DFT results

- BaAgAs [#194], (10-11) surface: r2SCAN+rVV10 specific surface energy 0.9 J/m2
- CrNiP [#62]: DFT (r2SCAN) relative change in magnetic moment per unit volumetric strain, (dM/M)/(dV/V) 0.66, inverse volume compressibility 170 GPa
- Ga5AlP6 [P31m], on the lattice of Ga5AlAs6: DFT (r2SCAN) average nearest-neighbor distance 2.450 angstrom, average distance from the P site to its 4 nearest neighbors 2.455 angstrom
- Y4RuCu3 [#123]: r2SCAN+rVV10 ΔEf -0.3 eV per atom
- FrCsAg2Te2 [#164]: DFT (PBEsol) V/N 37 A^3/atom
- MgGa2O4 [#8]: hybrid DFT (HSE06) calculated smallest valence-to-conduction band separation at the same k-point 4.46 eV, calculated band gap with SOC 4.46 eV
- RbSb2 [#12]: HSE06 + spin-orbit coupling intrinsic σ/τ at 600 K 0.0015 ×10¹⁸ per Ω m s, intrinsic σ/τ at 900 K 0.044 ×10¹⁸ per Ω m s
- Heusler Co2MnSn, (100) surface, terminated by a half layer of Co, with MnSn beneath: DFT (r2SCAN) specific surface energy 2.0 J/m2
- Cd2(SO4)(OH)2 [#15], Li incorporated on the Cd sublattice: hybrid DFT (HSE06) (remark: further charges may be stable) ε(0/−1) − Ev 0.70 eV, Ec − ε(0/−1) 3.87 eV
- Zn2SnSiAs4 [I-4]: GW (G0W0@r2SCAN) calculated bandgap energy 1.4 eV
- ErCuPb [#186]: hybrid DFT (HSE06) intrinsic a-axis thermopower at 300 K -10 μV/K, intrinsic a-axis thermopower at 600 K -20 μV/K, intrinsic a-axis thermopower at 900 K -27 μV/K, intrinsic Scc(300 K) -9 μV/K, intrinsic Scc(600 K) -18 μV/K, intrinsic Scc(900 K) -24 μV/K
- Bi3S3O2 [#139], P = 3 GPa: evGW@r2SCAN calculated lowest direct bandgap 0.719 eV
- C4H8GeO8 [#14]: r2SCAN+rVV10 single-crystal elastic constant C46 6.4 GPa
- BaMnGa3 [Pm-3m]: DFT (r2SCAN) ⟨V_Bader⟩(Ba) 26.4 Å³, ⟨V_Bader⟩(Mn) 14.8 Å³, ⟨V_Bader⟩(Ga) 23.6 Å³
- Na5TlBr6 [C2/m]: r2SCAN+rVV10 EFG Vzz (Tl) 1.78 ×10²¹ V/m², electric field gradient asymmetry η at the thallium nucleus 0.46
- a-Hf25.2Ta5.6Al2O67.3: r2SCAN+rVV10 (remark: a learned potential made the glass) average Born dynamical charge of aluminum 3.12 e, average Born dynamical charge of hafnium 5.00 e, average Born dynamical charge of oxygen -2.45 e, average Born dynamical charge of tantalum 5.78 e